Computed values

[DFT (r2SCAN)] Sc4Ir3Zn (I4/mmm): volume per atom = 16.9 Å3/atom
[vdW-DF3-opt1] ordered Zr0.75Hf0.25Zn (P4/mmm): volume per atom = 17.7 Å3/atom
[DFT (r2SCAN)] Cu3SrS4 (Cmmm): volume per atom = 22.0 Å3/atom
[DFT (r2SCAN)] RhIn3Li4O8 (R-3m): volume per atom = 10.5 Å3/atom
[r2SCAN+rVV10] NpU3Cs3S8 (R-3m): volume per atom = 31.6 Å3/atom
[DFT (r2SCAN)] Pt6La2Sb (C2/m): volume per atom = 20.1 Å3/atom
[DFT (r2SCAN)] AuCu3Sr2As4 (P-4m2): volume per atom = 19.4 Å3/atom
[B3LYP] C14 Os2Y (P6_3/mmc): volume per atom = 18.4 Å3/atom
[r2SCAN+rVV10] Pb8CuCs7 (Pa-3): volume per atom = 46.6 Å3/atom
[DFT (r2SCAN)] Sc4Zr2Ge3C3 (C2/c): volume per atom = 16.7 Å3/atom
[LC-ωPBE] AgHg2InTe4 (I-42m): volume per atom = 32.8 Å3/atom
[DFT (PBEsol)] RuRh4Al5 (P4/mmm): volume per atom = 13.1 Å3/atom
[optB86b-vdW] Bi4GeTe7 (P-3m1): volume per atom = 33.3 Å3/atom
[r2SCAN+rVV10] Ru2NiLa6Cl3 (C2/m): volume per atom = 27.2 Å3/atom
[r2SCAN+U+rVV10] TcFe2Cl8 (C2/m): volume per atom = 25.1 Å3/atom
[MS2] VSi (Fm-3m): volume per atom = 14.3 Å3/atom